Computed values

Compound  Symmetry  Method  Result
ScZr₂NbFe₈  P3m1  r2SCAN+rVV10  volume of the unit cell 172.8 Å³; number of formula units Z 1; volume per atom 14.40 Å³
Ti  Fm3̄m  DFT-PBEsol  volume of the unit cell 66.95 Å³; number of atoms in the cell 4